DFT results

| Compound | Symmetry | Theory | Result |
|---|---|---|---|
| V3Fe9Al2Si2 | P4mm | PBE | average volume per atom 11.3 A^3/atom |
| tetragonal LaBe<sub>2</sub>C<sub>2</sub> | P4/mbm | r2SCAN | density 4.57 g/cc; ΔE vs. competing phases 203 meV per atom; electronic DOS g(E<sub>F</sub>) 0.55 per eV per atom |